Simulation summary

an independent-particle absorption spectrum (r2SCAN, shifted to HSE06's gap) run on zinc telluride (ZnTe) (F4̄3m, No. 216) finished: photon energy at which the absorption coefficient reaches 1 μm⁻¹ = 2.33 eV, Δn(ω→0) in the IPA = 0.000, polarization-dependent absorption edge shift = 0.00 eV, zero-frequency IPA refractive index n(0) = 2.72, electronic contribution to the relative permittivity at the independent-particle level = 7.40, photovoltaic efficiency limit for an absorber thickness of 100 nm = 8.6 %; vs expt.: refractive index = 3.1 (300 K, near band gap, long-wavelength side), electronic permittivity = 7.3 (zincblende)
r2SCAN+rVV10 with independent particles and HSE06's gap, where absorption reaches 1 per μm run on Ga₂Cu₂TeS₃ (C2, No. 5), gap: HSE06, wavelength: 589, thickness: 500 finished: photon energy at which the absorption coefficient reaches 1 μm⁻¹ = 1.92 eV
r2SCAN+U with independent particles and r2SCAN+U's gap, where absorption reaches 1 per μm run on V₂NbTaLa₂Sr₂O₁₂ (Pc, No. 7), gap: own, wavelength: 589, thickness: 30 (remark: by direct transitions alone, 0.26 eV above the indirect gap) finished: photon energy at which the absorption coefficient reaches 1 μm⁻¹ = 1.36 eV
r2SCAN+rVV10 with independent particles and HSE06's gap, where absorption reaches 1 per μm run on sodium trisulfide (Na₂S₃) (C2/c, No. 15), gap: HSE06, wavelength: 589, thickness: 500 (remark: by direct transitions alone, 0.79 eV above the indirect gap) finished: photon energy at which the absorption coefficient reaches 1 μm⁻¹ = 3.03 eV
r2SCAN with independent particles and HSE06's gap, where absorption reaches 1 per μm run on chalcopyrite ZGP (I4̄2d, No. 122), gap: HSE06, wavelength: 589, thickness: 500 (remark: by direct transitions alone, 0.48 eV above the indirect gap) finished: photon energy at which the absorption coefficient reaches 1 μm⁻¹ = 2.37 eV